Calculated properties

alpha-AlPO₄, p-type carriers by HSE06+SOC (remark: The holes are so heavy that they may hop rather than move in bands, which the calculation assumes) -> thermoelectric power (TEP) at 900 K with doping of 1e+18 per cubic centimetre 872 uV/K, thermoelectric power (TEP) at 900 K with doping of 1e+19 per cubic centimetre 674 uV/K, thermoelectric power (TEP) at 900 K with doping of 1e+20 per cubic centimetre 476 uV/K, thermoelectric power (TEP) at 900 K with doping of 1e+21 per cubic centimetre 278 uV/K
PtHg4 (space group Im-3m), electrons by HSE06+SOC -> thermoelectric power (TEP) at 900 K with doping of 1e+18 per cubic centimetre 41 uV/K, thermoelectric power (TEP) at 900 K with doping of 1e+19 per cubic centimetre 41 uV/K, thermoelectric power (TEP) at 900 K with doping of 1e+20 per cubic centimetre 40 uV/K, thermoelectric power (TEP) at 900 K with doping of 1e+21 per cubic centimetre 6 uV/K
monoclinic CaB₁₂H₁₂ (space group C2/c), electrons in the conduction band by r2SCAN+SOC -> thermoelectric power (TEP) at 900 K with doping of 1e+18 per cubic centimetre -603 uV/K, thermoelectric power (TEP) at 900 K with doping of 1e+19 per cubic centimetre -406 uV/K, thermoelectric power (TEP) at 900 K with doping of 1e+20 per cubic centimetre -217 uV/K, thermoelectric power (TEP) at 900 K with doping of 1e+21 per cubic centimetre -85 uV/K
monoclinic Ag₂CdSiSe₃S (space group Cm), electrons in the conduction band by r2SCAN+SOC -> thermoelectric power (TEP) at 900 K with doping of 1e+18 per cubic centimetre -400 uV/K, thermoelectric power (TEP) at 900 K with doping of 1e+19 per cubic centimetre -217 uV/K, thermoelectric power (TEP) at 900 K with doping of 1e+20 per cubic centimetre -80 uV/K